Crystal & Space group & Functional & Neel temperature without 4f moments [K] & Mean field temperature without 4f moments [K] & Curie Weiss temperature without 4f moments [K] & Magnon bandwidth [meV] \\
\hline
MnDy2BaO5 & Pnma & r2SCAN+U & 2.3 & 4.9 & -14 & 0.79 \\